DFT results

crystal, space group, theory, lowest principal plasma energy [eV], solar absorptance of a flat surface [%], Q_LSP (−ε′/ε″) at 1064 nm, optical reflectance for 1064 nm light [%], visible light transmittance of a film 10 nm thick [%], absolute reflectance anisotropy between polarizations at 1064 nm [points]
tetragonal CaTh2S3, I4/mmm, r2SCAN+rVV10, 2.44, 41, 0.17, 75, 63, 20